{"formula": "tetragonal WVGeSi3", "sg": "P4mm, #99", "case": "(110) slab, 4.5 Å thick layer", "xc": "r²SCAN", "WF [eV]": 4.45}
{"formula": "monoclinic GaInAu2", "sg": "P21/m, #11", "xc": "r²SCAN", "Re(ε) at 633 nm": -28, "absorptive part ε2 of the complex permittivity for 633 nm light": 25}
{"formula": "tetragonal HgLi4", "sg": "I4/m, #87", "xc": "r²SCAN", "Bader partial charge averaged over Li sites [e]": 0.84, "Bader partial charge averaged over Hg sites [e]": -3.37}
{"formula": "rhombohedral SnCdF6", "sg": "R-3, #148", "case": "Nb replacing Sn (Nb_Sn)", "xc": "r2SCAN with HSE06 band edges", "remark": "further charges may be stable", "zero-phonon line for hole capture in charge state 0 [eV]": 5.32, "reorganization energy for hole capture by the q = 0 defect [eV]": 1.33, "mean energy of the phonons coupled to hole capture by a centre of charge 0 [meV]": 68, "lower bound on the electron–phonon coupling strength (Huang–Rhys S) for hole capture at defect charge 0": 19.6, "peak emission energy Eem for hole capture at charge 0 (if radiative) [eV]": 3.99}